Computed values

Formula	Symmetry	Functional	Result
RbNbS3	Cmc21	PET-OMat-S (machine-learned potential)	unit cell volume (20 atoms) 564.2 Å³
In3NAs2	Imm2	PBEsol	volume of the conventional unit cell 278.4 Å³; number of atoms in the cell 12
NiInC	P3	r2SCAN	volume of the conventional unit cell 1015 Å³; number of atoms in the cell 72
CaV4S8	F-43m	r2SCAN	unit cell volume (52 atoms) 1029 Å³
SrCe2O4	R-3m	r2SCAN	conventional cell volume (hexagonal axes) 342.1 Å³; number of atoms in the cell 21
Nb4TeSe	Imma	r2SCAN+D3(BJ)	volume of the unit cell 491.0 Å³; number of formula units Z 4
Ta2S3	P21/m	r2SCAN	cell volume (Z = 2) 178.4 Å³
Pu	I4/mmm	MS1	unit cell volume (2 atoms) 37.28 Å³; volume per atom 18.64 Å³
YSc2Sb	Cmcm	PBEsol	cell volume V 393.6 Å³; number of atoms in the cell 16
PbCuSbTe3	P21/m	HSE06	conventional cell volume 363.4 Å³; number of atoms in the cell 12; volume per atom 30.28 Å³
NiPt2	Fm-3m	PBE	volume of the conventional unit cell 191.8 Å³; number of formula units Z 4
ordered Sn0.2Si0.4Ge0.4	Cm	r2SCAN	volume of the unit cell (20 atoms) 475.5 Å³
Cs2HgSn3S8	P212121	LAK	unit cell volume (56 atoms) 1814 Å³
brucite Mg(OH)2	-	rev-vdW-DF2	conventional cell volume (Z = 1) 40.60 Å³
In3B2AsSb4	R3m	PBEsol	unit cell volume (hexagonal axes, Z = 3) 786.1 Å³
Ga4PSb3	Cm	r2SCAN	volume of the unit cell 426.4 Å³; number of formula units Z 2; volume per atom 26.65 Å³
Ta2O5	Cmmm	LDA	cell volume 187.8 Å³; number of atoms in the cell 14
SiB6CP6	R3m	r2SCAN+rVV10	unit cell volume (hexagonal axes) 962.6 Å³; number of formula units Z 6
PtGaSi	F-43m	SG4	conventional cell volume (Z = 4) 197.7 Å³; volume per atom 16.48 Å³
rutile ZnF2	P42/mnm	PBEsol	cell volume V (6 atoms) 69.95 Å³
NaTlBe2F6	C2/c	r2SCAN	unit cell volume 519.6 Å³; number of atoms in the cell 40; volume per atom 12.99 Å³
δ-Ni2Al3	P-3m1	LDA	volume of the conventional unit cell 65.77 Å³; number of atoms in the cell 5; volume per atom 13.15 Å³
GeSi3O8	Cmmm	PBEsol	volume of the unit cell 197.7 Å³; number of atoms in the cell 24
Lu6AsS4	Cmcm	SevenNet-l3i5 (machine-learned potential)	unit cell volume (Z = 4) 919.7 Å³
γ-CsSnBr3	-	r2SCAN	unit cell volume (20 atoms) 747.2 Å³
La3Rh3Zn	Cmcm	r2SCAN	unit cell volume (28 atoms) 629.7 Å³; volume per atom 22.49 Å³
Cu3Au-type PdCu3	-	PET-OMAD-S (machine-learned potential)	volume of the conventional unit cell (Z = 1) 48.83 Å³; volume per atom 12.21 Å³
PaPt3	P63/mmc	r2SCAN	unit cell volume 143.8 Å³; number of atoms in the cell 8
ZrTa3Pt2Ge4	P-1	r2SCAN	unit-cell volume (Z = 2) 336.7 Å³
MgZrPdCu	F-43m	r2SCAN	unit cell volume (Z = 4) 268.1 Å³
Ti2As2TeSe	Imm2	r2SCAN	cell volume V 230.3 Å³; number of atoms in the cell 12
Au3Pd2In	P-6m2	LDA	conventional cell volume (6 atoms) 98.43 Å³